- ScZr3 (P-6m2, #187): PBEsol volume of the unit cell (Z = 1) 90.51 Å³
- Cd6SSeTe4 (P3m1, #156): PBEsol unit cell volume (12 atoms) 377.5 Å³
- MgZnO2 (P3m1): LDA conventional cell volume 45.85 Å³, number of formula units Z 1
- MnH3C7O3 (P-1, #2): r2SCAN+rVV10 unit cell volume 319.5 Å³, number of atoms in the cell 28
- TlInClBr (P4mm, #99): LDA volume of the unit cell 107.6 Å³, number of formula units Z 1
- niobium nitride (P6_3/mcm, #193): PBE conventional cell volume (Z = 6) 140.2 Å³
- La2NSeF (C2/m, #12): PBEsol cell volume 428.0 Å³, number of atoms in the cell 20
- Ga4AlP5 (Imm2, #44): PET-MAD-S 1.6 (machine-learned potential) unit-cell volume 405.8 Å³, number of formula units Z 2
- Ti2CoCuAl4 (R-3m, #166): vdW-DF-cx unit-cell volume (hexagonal axes) 338.5 Å³, number of formula units Z 3, volume per atom 14.10 Å³
- Cs4Au2PSb (Amm2, #38): optB88-vdW volume of the unit cell 629.6 Å³, number of formula units Z 2, volume per atom 39.35 Å³
- Sr4HfZrO8 (Cmmm, #65): r2SCAN unit cell volume 429.8 Å³, number of formula units Z 2, volume per atom 15.35 Å³
- Heusler ZrPd2Al (Fm-3m): SCAN volume of the conventional unit cell 261.4 Å³, number of formula units Z 4
- Nb3W3Ge2Si (P-62m, #189): MACE-MPA-0 (machine-learned potential) unit cell volume (Z = 1) 143.5 Å³
- TlAsS2O8 (R-3, #148): r2SCAN unit cell volume (hexagonal axes) 520.9 Å³, number of atoms in the cell 36
- HfZrTi2O8 (P422, #89): MACE-MPA-0 (machine-learned potential) unit cell volume 129.1 Å³, number of formula units Z 1
- Al2Ge3 (Fmmm, #69): r2SCAN unit cell volume 350.3 Å³, number of atoms in the cell 20
- CaTiH4 (R-3m, #166): HSE06 cell volume (hexagonal axes, Z = 3) 167.4 Å³
- RuO(OH) (Pmn2_1, #31): r2SCAN conventional cell volume (8 atoms) 66.96 Å³
- Li2HgGeS2Se2 (C2, #5): HSE06 unit cell volume (16 atoms) 366.0 Å³
- Ti5Ge2Ta2N10 (P-3m1, #164): r2SCAN volume of the unit cell 198.0 Å³, number of formula units Z 1
- orthorhombic calcium bromide: PET-MAD-S 1.6 (machine-learned potential) unit cell volume (Z = 2) 198.3 Å³, volume per atom 33.05 Å³
- Cr3Si-type triniobium aluminide: PBEsol unit-cell volume (8 atoms) 136.1 Å³, volume per atom 17.01 Å³
- ReMoS2Se2 (P3m1, #156): PBE+D3(BJ) unit cell volume (Z = 1) 108.5 Å³, volume per atom 18.08 Å³
- Ag3In3BiSb (Pmm2, #25): PET-OMAD-S (machine-learned potential) unit-cell volume (8 atoms) 186.8 Å³
- Ti8Co7Ir (I4/mmm, #139): r2SCAN unit cell volume 434.5 Å³, number of atoms in the cell 32
- Ba8Bi15PO48 (P312): r2SCAN unit cell volume (72 atoms) 1233 Å³
- cubic diamond (carbon): r2SCAN+rVV10 conventional cell volume (8 atoms) 45.04 Å³
- InGaAl4N6 (Cm, #8): PET-OMat-S (machine-learned potential) cell volume (24 atoms) 279.2 Å³
- Ba2CdScTe4I (Cmc2_1, #36): r2SCAN cell volume V 1301 Å³, number of atoms in the cell 36, volume per atom 36.14 Å³
- tungsten trioxide (P-42_1m, #113): r2SCAN cell volume V (40 atoms) 572.4 Å³
- CoRhAl (F-43m, #216): PBEsol unit-cell volume (Z = 4) 181.6 Å³, volume per atom 15.13 Å³
- palladium: GFN1-xTB (tight binding) unit-cell volume (4 atoms) 63.21 Å³